{"formula": "N₁₁OSc₆Y₆", "sg": "P1̄, #2", "case": "close pair", "xc": "GGA-PBEsol", "pair binding energy (negative = bound) [eV]": 0.331}
{"formula": "N₂Pd₉Te₁₆", "sg": "P1, #1", "case": "middle pair", "xc": "N12", "remark": "doubtful: it includes the strain energy of another functional's geometry", "pair binding energy (negative = bound) [eV]": -0.593}